Nb3Mo3PbGe in R3, under uniaxial strain of +3% in the [0001] direction by HSE06 => V/N 17 Å³ per atom
IrTi7 in P2/m by PBEsol => V/N 16 Å³ per atom
CeMgAg in P-62m by r2SCAN => V/N 26 Å³ per atom
stannite copper manganese tin sulfide by r2SCAN+U => V/N 21 Å³ per atom
MgCd4Se2Te3 in R3m, pressure: 6 GPa by AM05 => V/N 29 Å³ per atom
YLuLa6O2 in P4/mmm, 1 + 1 superlattice by SevenNet-l3i5 (machine-learned potential) => V/N 28 Å³ per atom
AlGaTeSSe in Cc, 1 + 1 superlattice by r2SCAN => V/N 29 Å³ per atom
Mg2AlVO6 in R3 by r2SCAN => V/N 10 Å³ per atom